Computed values

With DFT (r2SCAN), we obtain for YMg3Cu (Cmmm) an E above hull of 22 meV per atom, a cohesive energy per atom of 2.75 eV/atom, an electronic density of states at the Fermi level N(EF) of 0.52 per eV per atom, an unenhanced Sommerfeld coefficient γ of 6.15 mJ/(mol K²) and a density ρ of 3.43 g cm⁻³.

Calculations on amorphous tin indium aluminum gallium oxide (In/(Sn+In+Al+Ga) = 0.28, Al/(Sn+In+Al+Ga) = 0.25, Ga/(Sn+In+Al+Ga) = 0.18) with r2SCAN+rVV10 (remark: a learned potential made the glass) yield a vibrational entropy at 300 K of 2.27 k_B per atom and a zero-point energy per atom of 72.1 meV per atom.

With DFT (r2SCAN), we obtain for FeRh2 (I41/amd) an E above hull of 62 meV per atom, a cohesive energy per atom of 5.28 eV/atom, an electronic density of states at the Fermi level N(EF) of 0.85 per eV per atom, an unenhanced Sommerfeld coefficient γ of 6.03 mJ/(mol K²) and a density ρ of 10.81 g cm⁻³.

With DFT (r2SCAN), we obtain for Sc2Fe9Al8 (R-3m) an E above hull of 2 meV per atom, a cohesive energy per atom of 4.47 eV/atom, an electronic density of states at the Fermi level N(EF) of 0.46 per eV per atom, an unenhanced Sommerfeld coefficient γ of 20.5 mJ/(mol K²) and a density ρ of 5.04 g cm⁻³.

With DFT (r2SCAN), we obtain for ZrMn5Al (Pnma) an E above hull of 83 meV per atom, a cohesive energy per atom of 3.73 eV/atom, an electronic density of states at the Fermi level N(EF) of 0.53 per eV per atom, an unenhanced Sommerfeld coefficient γ of 8.75 mJ/(mol K²) and a density ρ of 6.23 g cm⁻³.

Calculations on SrAgZnSn2 (I-4m2) with DFT (r2SCAN) yield an E above hull of 5 meV per atom, a cohesive energy per atom of 2.92 eV/atom, an electronic density of states at the Fermi level N(EF) of 0.22 per eV per atom, an unenhanced Sommerfeld coefficient γ of 2.60 mJ/(mol K²), a density ρ of 6.59 g cm⁻³ and a spin-orbit-corrected formation energy per atom of -0.387 eV/atom.

With PBEsol+DMFT, we obtain for LaCuO3 (R-3c) (+2% uniaxial strain along [11-20], other dimensions held) a γel of 3.795 mJ/(mol K²).

Calculations on La3Ru2Cu4 (C2/m) with DFT (r2SCAN) yield an E above hull of 72 meV per atom, a cohesive energy per atom of 4.56 eV/atom, an electronic density of states at the Fermi level N(EF) of 0.56 per eV per atom, an unenhanced Sommerfeld coefficient γ of 11.97 mJ/(mol K²) and a density ρ of 7.76 g cm⁻³.

Calculations on Ti2Ni2Pt2ZnAl (P-4m2) with DFT (r2SCAN) yield an E above hull of 30 meV per atom, a cohesive energy per atom of 5.13 eV/atom, an electronic density of states at the Fermi level N(EF) of 0.70 per eV per atom, an unenhanced Sommerfeld coefficient γ of 13.12 mJ/(mol K²), a density ρ of 10.46 g cm⁻³ and a spin-orbit-corrected formation energy per atom of -0.736 eV/atom.

With DFT (PBEsol), we obtain for Sc3Al2N5 (Immm) a min. optical phonon freq. at Γ (imag. as negative) of 142.4 cm^-1, a linear CTE α_avg (300 K) of 8.767 ×10⁻⁶ K⁻¹, a Grüneisen parameter at 300 K of 1.986, a CP(T = 300 K) of 184.8 J/(mol K) and an entropy at 298.15 K of 144.6 J/(mol K).

With DFT (PBEsol), we obtain for TaTiW2 (Fm-3m) a min. optical phonon freq. at Γ (imag. as negative) of 141.8 cm^-1, a linear CTE α_avg (300 K) of 6.271 ×10⁻⁶ K⁻¹, a Grüneisen parameter at 300 K of 1.741, a CP(T = 300 K) of 98.56 J/(mol K) and an entropy at 298.15 K of 139.24 J/(mol K).

With a learned potential, harmonic, on a structure that the potential relaxed and DFT didn't, we obtain for BaSrNiWO6 (F-43m) an ω_upper/ω_lower of the lowest phonon gap (MLIP, 1 if none) of 1.19, a MLIP zero-point energy E_ZPE of 59.4 meV per atom and a vibrational contribution to the entropy at T = 298 K (ML potential) of 232 J/(mol K).

With r2SCAN+rVV10, we obtain for amorphous lanthanum barium oxide (Ba/(La+Ba) = 0.42) (remark: a learned potential made the glass) a vibrational entropy at 300 K of 3.67 k_B per atom and a zero-point energy per atom of 41.6 meV per atom.

With DFT (r2SCAN), we obtain for Ca5Ni15B4 (P63/mmc) an E above hull of 0.0 meV per atom, a cohesive energy per atom of 4.67 eV/atom, an electronic density of states at the Fermi level N(EF) of 0.38 per eV per atom, an unenhanced Sommerfeld coefficient γ of 21.6 mJ/(mol K²) and a density ρ of 6.13 g cm⁻³.

With DFT (r2SCAN), we obtain for Hf4GaSi3 (Pmm2) an E above hull of 2 meV per atom, a cohesive energy per atom of 6.09 eV/atom, an electronic density of states at the Fermi level N(EF) of 0.36 per eV per atom, an unenhanced Sommerfeld coefficient γ of 6.72 mJ/(mol K²), a density ρ of 10.45 g cm⁻³ and a spin-orbit-corrected formation energy per atom of -0.807 eV/atom.

With r2SCAN, harmonic, at constant volume, we obtain for scandium(III) fluoride (ScF3) (P6322) a Cv (r2SCAN, harmonic, T = 298 K) of 82.8 J/(mol K). When ScF3 (Pm-3m) is measured, the heat capacity is 83.7 J/(mol K) (298.15 K).

With DFT (r2SCAN), we obtain for SrMgIn (Pnma) an E above hull of 9 meV per atom, a cohesive energy per atom of 2.39 eV/atom, an electronic density of states at the Fermi level N(EF) of 0.70 per eV per atom, an unenhanced Sommerfeld coefficient γ of 4.92 mJ/(mol K²) and a density ρ of 4.11 g cm⁻³.

Calculations on GdIrAl2 (Cmcm) with r2SCAN, quasi-harmonic to first order, at constant pressure, with the electrons' part, if any yield a Cp(300 K) from r2SCAN of 94.4 J/(mol K).

With r2SCAN+rVV10, we obtain for Bi6MnSe10 (R-3m) a heat capacity at 50 K and constant volume of 216 J/(mol K), a heat capacity at 100 K and constant volume of 345 J/(mol K), a heat capacity at 200 K and constant volume of 401 J/(mol K), a heat capacity at 298 K and constant volume of 413 J/(mol K), a heat capacity at 600 K and constant volume of 422 J/(mol K) and a heat capacity at 1000 K and constant volume of 423 J/(mol K).

Calculations on PtSe (R-3m) with r2SCAN+rVV10 yield an E above hull of 65 meV per atom, a cohesive energy per atom of 4.73 eV/atom, an electronic density of states at the Fermi level N(EF) of 0.51 per eV per atom, an unenhanced Sommerfeld coefficient γ of 2.40 mJ/(mol K²), a density ρ of 11.58 g cm⁻³ and a spin-orbit-corrected formation energy per atom of -0.302 eV/atom.

Calculations on LuNi3Si2 (P6/mmm) with PBEsol+DMFT yield a γel of 9.354 mJ/(mol K²).

Calculations on NiSe (P63/m) with PBEsol+DMFT yield a γel of 3.610 mJ/(mol K²).

With DFT (r2SCAN), we obtain for CuMnHfSe4 (Imma) a heat capacity at 50 K and constant volume of 66.5 J/(mol K), a heat capacity at 100 K and constant volume of 125.3 J/(mol K), a heat capacity at 200 K and constant volume of 159.6 J/(mol K), a heat capacity at 298 K and constant volume of 167.3 J/(mol K), a heat capacity at 600 K and constant volume of 172.9 J/(mol K) and a heat capacity at 1000 K and constant volume of 173.6 J/(mol K).

Calculations on V2RhPd (P4/mmm) with DFT (r2SCAN) yield an E above hull of 70 meV per atom, a cohesive energy per atom of 5.03 eV/atom, an electronic density of states at the Fermi level N(EF) of 0.81 per eV per atom, an unenhanced Sommerfeld coefficient γ of 7.60 mJ/(mol K²) and a density ρ of 9.38 g cm⁻³.